Computed values

Ru₃Ge₇ (Im3̄m) by DFT-r2SCAN -> net moment 0.00 μB/formula unit
Ba2MnSi2O7 (P-421m) by DFT-HSE06 -> total magnetic moment 0.00 μB/formula unit
LuYO3 (R-3) by r2SCAN+U -> magnetic moment 0.00 μB per formula unit
Rh₂InSn₃ (Fmm2) by DFT-r2SCAN -> magnetic moment 0.00 μB per formula unit
BaAu₄ (I4/mmm) by DFT-r2SCAN -> magnetic moment per formula unit 0.00 μB
Sr₂Sc₂O₅ (C2/m) by DFT-r2SCAN -> magnetic moment 0.00 μB/formula unit
MnNi2Zn (Fm-3m) by DFT-r2SCAN -> magnetic moment per formula unit 4.99 μB
Y2MnC2 (C2/m) by DFT-r2SCAN -> magnetic moment 0.00 μB/formula unit
FeIr₄Ga₃ (P4/mmm) by DFT-r2SCAN -> total spin moment 4.6 μB per formula unit
L12 Cu₃Ag (Pm3̄m) by r2SCAN+rVV10 -> total magnetic moment 0.00 μB/formula unit
LaCr₂AlO₆ (R3) by HSEsol (remark: not the ground state) -> net magnetic moment 6.0 μB per formula unit
LaCr₃Sn (P2₁/m) by DFT-r2SCAN -> net moment 0.1 μB per formula unit
Li₆FeCl₈ (I4/mmm) by r2SCAN+U -> total spin moment per formula unit 0.00 μB
cubic yttrium sesquioxide by DFT-HSE06 -> total spin moment per formula unit 0.00 μB
TiTaC₂ (R3̄m) by DFT-r2SCAN -> magnetic moment 0.00 μB per formula unit
ZrMoS₃Te (P3m1) by r2SCAN+SOC -> total spin moment per formula unit 0.00 μB
AgMgGaSe₃ (Cm) by r2SCAN+rVV10 -> magnetic moment 0.00 μB/formula unit
neodymium orthovanadate (I4₁/amd) by r2SCAN+rVV10 (remark: 4f moments left out) -> net magnetic moment per formula unit 0.00 μB
Cs₂MnFeC₆N₆ (Fm3̄m) by DFT (LDA) -> total magnetic moment per formula unit 5.00 μB
InNb₆Te₈ (P6̄) by DFT-r2SCAN -> total magnetic moment 0.00 μB per formula unit
LuMn₄Cu₃O₁₂ (Im3̄) by DFT-HSE06 (remark: doubtful) -> magnetic moment 10.0 μB/formula unit
PtInSn (F-43m) by r2SCAN+rVV10 -> total spin moment 0.00 μB per formula unit
Ni₂ZrSi (P6₃/mmc) by r2SCAN+rVV10 (remark: the magnetic order is undecided) -> magnetic moment per formula unit 0.2 μB
CrAl₃ (Pm3̄m) by DFT-PBEsol -> net magnetic moment 2.55 μB/formula unit